DFT results

At the AMSET (r2SCAN's bands fitted to HSE06's, with spin-orbit coupling) level, zinc aluminum tin arsenide (ZnAl2SnAs4) [#82] (temperature: 300, bands: hse06, carriers: electrons, doping: 19) shows a polar optical phonon (POP) fraction of intrinsic electron scattering at room temperature of 87 %, a 1/τ_POP (electrons, pure crystal, 300 K) of 8.5 per ps and a Seebeck coefficient calculated with AMSET at room temperature and an electron concentration of 10¹⁹ cm⁻³ of -181 μV/K.